Computed values

[r2SCAN+rVV10] B–Ge–Si–O glass (12.8 at.% B, 12.1 at.% Ge, 10.6 at.% Si and 64.5 at.% O) (remark: a learned potential made the glass): density = 2.65 g/cm³